DFT results

## Al2BiSb [I-42d]
r2SCAN+rVV10 results
elastic constant (C11): 78.4 GPa
elastic constant (C12): 38.5 GPa
elastic constant (C13): 38.6 GPa
elastic constant (C33): 78.4 GPa
elastic constant (C44): 37.6 GPa
elastic constant (C66): 37.5 GPa

## tetragonal Pd2PtAgB [P4/mmm, No. 123]
DFT (r2SCAN) results
interband ε2 (0.5 eV): 43
interband ε2 (0.75 eV): 40
interband ε2 (1 eV): 41
interband ε2 (1.25 eV): 45
interband ε2 (1.5 eV): 40
interband ε2 (2 eV): 25

## orthorhombic MnAuSe2 [Ibam, No. 72]
r2SCAN+rVV10 results
sizes of spin moments (with spin-orbit coupling, Mn): 3.53 μB

## cubic TlPtF3 [Pm-3m, No. 221]
hybrid DFT (HSE06) results
density of states within about 0.2 eV of the Fermi level: 0.229 states/eV per atom

## monoclinic Sr6Y2Al4O15 [C2, No. 5]
r2SCAN+rVV10 results
bulk modulus: 105 GPa

## PbBi2Te4/BiOI heterobilayer
r2SCAN+rVV10 results
binding energy: 12.1 meV/Å²
spacing: 3.75 Å
interface dipole: 0.0904 eV

## monoclinic ordered CsBa0.5Sr0.5H3 [P2_1/c, No. 14]
an estimate of Ce³⁺'s light (r2SCAN+U ΔSCF and a learned potential's force constants) results
estimated Stokes shift of Ce³⁺: 0.33 eV
estimated width of each of Ce³⁺'s two emission bands at 300 K: 322 meV

## tetragonal zircon BiVO4 [I4_1/amd, No. 141], (001) biaxial strain, ε_∥ = +2.25%, ε_⊥ = 0
PET-OMAD-S (machine-learned potential) results
lowest optical phonon at the zone centre (negative if imaginary): 29.67 cm⁻¹